DFT results

Within r2SCAN linear response, LaCu₂O₃ (space group Cmmm) is found to have a Curie-Weiss temperature by linear response of -63 K and a mean-field Néel temperature by linear response of 110 K.